First-principles data

DFT-r2SCAN predicts that YPdZn2 (Cmcm) has a g(E_F) of 0.54 per eV per atom. DFT-r2SCAN predicts that the zirconium silver germanide Zr₅AgGe₃ (P6₃/mcm, no. 193) has a g(E_F) of 0.38 per eV per atom. DFT-r2SCAN gives the Ba-Au-Zn compound BaAu₂Zn (R-3m, no. 166) a g(E_F) of 0.43 per eV per atom. DFT-r2SCAN gives the Sr-Zn-In compound Sr₂Zn₇In (P-4m2, no. 115) a g(E_F) of 0.44 per eV per atom. DFT-r2SCAN predicts that the barium cerium uranium nitride Ba₃Ce₂UN₆ (C2/m, no. 12) has a g(E_F) of 0.39 per eV per atom. DFT-r2SCAN gives the calcium manganese rhodium germanide Ca₂MnRh₄Ge₃ (P-4m2, no. 115) a g(E_F) of 0.38 per eV per atom. DFT-r2SCAN predicts that the barium gold sulfide Ba₄Au₃S (Pm, no. 6) has a g(E_F) of 0.35 per eV per atom. DFT-r2SCAN gives LuCu6O8I (Fm-3m) a g(E_F) of 0.22 per eV per atom.